According to r2SCAN, BaAgIrF6 [P312] has a volume of 17.8 Å³ per atom. At the r2SCAN level, Ti6AlSn [P-6m2] shows a volume of 17.2 Å³ per atom.